DFT results

Formula & Symmetry & Case & Functional & Remark & Result \\
\hline
VCrPt2 & P4/mmm & 2 + 2 superlattice & DFT (PBEsol) & - & magnetic moment 0.17 μ_B/atom \\
Ba$_4$PtAu & P4/mmm & - & DFT (r2SCAN) & - & average volume per atom 39.4 A^3/atom \\
Mg$_4$IrPdGe$_2$ & P$\bar{6}$m2 & - & DFT (r2SCAN) & - & shear modulus 59.0 GPa; modulus of elasticity 147 GPa; Poisson's ratio σ 0.25; density 6.42 g cm⁻³; bulk modulus (K) 93.5 GPa; elastic anisotropy index Aᵁ 0.29 \\
SrSn3Se4 & Pm & - & DD-r2SCANH with spin-orbit coupling & - & DD-r2SCANH minimum direct gap minus fundamental gap 0.05 eV \\
strontium aluminum niobate (Sr$_2$AlNbO$_6$) & Fm$\bar{3}$m & uniaxial strain ε = +1.2% along [111] & GLLB-SC & doubtful: the result may have an error that comes from the set-up or the analysis & CBM effective mass 1.18 m_0 \\
SrSnTeO6 & P312 & Sn on Te's site & r2SCAN with HSE06 band edges & further charges may be stable & number of unpaired electrons in the 0 charge state 2; number of unpaired electrons in the -1 charge state 1; number of unpaired electrons in the -2 charge state 0.00 \\
GeTcO$_4$ & P2/c & (100)-oriented surface & DFT (r2SCAN) & - & surface energy γ 1.39 J/m2 \\
In$_4$BiTe$_2$ & C2/m & - & r2SCAN+rVV10 & metallic, and in good metals electrons carry most of the heat & K/G 3.48; speed of sound (longitudinal) 2.63 km s⁻¹; v$_t$ 1.20 km s⁻¹; average acoustic velocity 1.35 km s⁻¹; characteristic Debye temperature Θ 126 K; κ$_{min}$ 0.27 W/mK \\
Bi$_2$SiSe$_4$ & R3m & - & r2SCAN+rVV10 & - & shear modulus 22 GPa; modulus of elasticity 55 GPa \\
PbAm$_3$I$_8$ & P3m1 & - & r2SCAN+rVV10 & - & fully spin-polarised energy range at the top of the valence band 2.38 eV; width of the fully spin-polarized energy window above the CBM 0.00 eV \\
Ca$_6$Pb$_2$ON & Fm$\bar{3}$m & - & revTPSS & - & ΔE$_f$ -1.22 eV atom⁻¹ \\
CdZnF4 & I41/a & - & r2SCAN+U, scaled to measurement & - & E$_{em}$(Mn²⁺) from r²SCAN+U 2.13 eV \\